Calculations on MgTlO6Br (space group P312) with SevenNet-0 (machine-learned potential) yield a lowest optical phonon at the zone centre (negative if imaginary) of 78.20 cm⁻¹.
With DFT-HSE06, we obtain for Ti2AuZn (space group I4/mmm) a lowest optical phonon at the zone centre (negative if imaginary) of 132.3 cm⁻¹.
With PET-OMat-S (machine-learned potential), we obtain for IrNiGeSi (space group Pmn21) a lowest optical phonon at the zone centre (negative if imaginary) of 82.84 cm⁻¹.
Calculations on TiNbGe2Si2 (space group F222) with PET-MAD-S 1.6 (machine-learned potential) yield a lowest optical phonon at the zone centre (negative if imaginary) of 125.2 cm⁻¹.
With DFT-HSE06, we obtain for RaCd2Sb2 (space group P-3m1) (keeping the RaCd2As2 lattice) a lowest optical phonon at the zone centre (negative if imaginary) of 49.17 cm⁻¹.
With DFT-r2SCAN, we obtain for Ru2Rh4In5Ga (space group I4mm) (+1% uniaxial strain along [110]) a lowest optical phonon at the zone centre (negative if imaginary) of 71.58 cm⁻¹.
With DFT-PBEsol, we obtain for Cd3BN3 (space group P4/mmm) a lowest optical phonon at the zone centre (negative if imaginary) of 49.05 cm⁻¹.
Calculations on Cd4SnTe5 (space group I4/mmm) with DFT-PBEsol yield a lowest optical phonon at the zone centre (negative if imaginary) of 24.94 cm⁻¹.
Calculations on SrCaAuAg (space group F-43m) with DFT-PBEsol yield a lowest optical phonon at the zone centre (negative if imaginary) of 49.93 cm⁻¹, an electron-phonon coupling constant λ of 0.400 and an electrons' mean free path at 300 K of 7.575 nm.
Calculations on Bi2O2Se (space group I4/mmm) (+3% shear strain between [001] and [110]) with AM05 yield a lowest optical phonon at the zone centre (negative if imaginary) of 49.68 cm⁻¹.
Calculations on Sn3Ge4S3Se4 (space group R3m) with SevenNet-l3i5 (machine-learned potential) yield a lowest optical phonon at the zone centre (negative if imaginary) of 23.85 cm⁻¹.
With DFT-r2SCAN, we obtain for Pd2CuSn (space group P4/mmm) (at 6 GPa) a lowest optical phonon at the zone centre (negative if imaginary) of 106.5 cm⁻¹.
With DFT-HSE06, we obtain for AgCu (space group R-3m) a lowest optical phonon at the zone centre (negative if imaginary) of 96.51 cm⁻¹.
With DFT (LDA), we obtain for ordered Mg0.25Cd0.25Zn0.5S (space group R3m) a lowest optical phonon at the zone centre (negative if imaginary) of 38.97 cm⁻¹.
With DFT-PBEsol, we obtain for Sr2MgAu (space group Amm2) a lowest optical phonon at the zone centre (negative if imaginary) of 56.07 cm⁻¹, an electron-phonon coupling constant λ of 0.251 and an electrons' mean free path at 300 K of 9.202 nm.
Calculations on TiTa2Nb3 (space group P4/mmm) with DFT-PBEsol yield a lowest optical phonon at the zone centre (negative if imaginary) of 52.52 cm⁻¹.
With PET-OMat-S (machine-learned potential), we obtain for In7P2As3Sb2 (space group R3m) (uniaxial [1-100] strain of -1.5%) a lowest optical phonon at the zone centre (negative if imaginary) of 21.51 cm⁻¹.
Calculations on YCrF6 (space group R-3) (biaxially strained by -1.5% in the (0001) plane) with DFT-PBEsol yield a lowest optical phonon at the zone centre (negative if imaginary) of 43.58 cm⁻¹.
Calculations on Sr2LuWO6 (space group C2/m) (+4.5% shear strain between [100] and [010]) with DFT-PBEsol yield a lowest optical phonon at the zone centre (negative if imaginary) of 39.95 cm⁻¹.
With DFT-PBEsol, we obtain for Rb2CdF4 (space group I4/mmm) (biaxially strained by +0.8% in the (001) plane) a lowest optical phonon at the zone centre (negative if imaginary) of 39.39 cm⁻¹, a mean electronic relative permittivity of 2.286, a long-wavelength refractive index (mean over directions) of 1.512 and a birefringence (extraordinary less ordinary index) of -0.003.
Calculations on paramontroseite VO2 (biaxially strained by -1.2% in the (010) plane) with DFT-PBEsol yield a lowest optical phonon at the zone centre (negative if imaginary) of 41.83 cm⁻¹.
With rev-vdW-DF2, we obtain for Ge3PbC4 (space group P-6m2) a lowest optical phonon at the zone centre (negative if imaginary) of -287.0 cm⁻¹.
With r²SCAN+D3(BJ), we obtain for CdGa2O4 (space group Fd-3m) (keeping the CdIn2O4 lattice) a lowest optical phonon at the zone centre (negative if imaginary) of 79.68 cm⁻¹, a mean electronic relative permittivity of 4.888, a long-wavelength refractive index (mean over directions) of 2.211 and a birefringence (extraordinary less ordinary index) of 0.000.
With DFT-PBEsol, we obtain for PbCd2Te3 (space group Pmn21) a lowest optical phonon at the zone centre (negative if imaginary) of 12.11 cm⁻¹, a mean electronic relative permittivity of 9.170 and a long-wavelength refractive index (mean over directions) of 3.028.
Calculations on TaO (space group P4/nmm) (on the lattice of VO) with DFT-HSE06 yield a lowest optical phonon at the zone centre (negative if imaginary) of 178.9 cm⁻¹.
With DFT-r2SCAN, we obtain for NaAgHgGeSSe3 (space group P1) a lowest optical phonon at the zone centre (negative if imaginary) of 24.54 cm⁻¹.
Calculations on beta-cristobalite SiO2 (space group I-42d) (+4.5% biaxial strain in the (110) plane) with DFT-PBEsol yield a lowest optical phonon at the zone centre (negative if imaginary) of 89.57 cm⁻¹.
Calculations on GeSbSe3 (space group R-3) with r²SCAN+D3(BJ) yield a lowest optical phonon at the zone centre (negative if imaginary) of 32.72 cm⁻¹.
Calculations on YHf2N3 (space group I4/mmm) with DFT-PBEsol yield a lowest optical phonon at the zone centre (negative if imaginary) of 128.8 cm⁻¹.
With PET-OMat-S (machine-learned potential), we obtain for Ti2InC (space group P63/mmc) (uniaxial [0001] strain of -0.75%) a lowest optical phonon at the zone centre (negative if imaginary) of 64.45 cm⁻¹.
Calculations on CuAuAg4 (space group C2/m) with HISS yield a lowest optical phonon at the zone centre (negative if imaginary) of 57.88 cm⁻¹.
With DFT-r2SCAN, we obtain for Mg2Cd2ZnTe5 (space group R3m) a lowest optical phonon at the zone centre (negative if imaginary) of 21.67 cm⁻¹, a mean lattice thermal conductivity at 300 K of 4.784 W/(m K), a lattice thermal conductivity across the c axis at 300 K of 5.247 W/(m K), a lattice thermal conductivity along the c axis at 300 K of 3.858 W/(m K) and a mean lattice thermal conductivity at 300 K with a single isotope of each element of 4.903 W/(m K).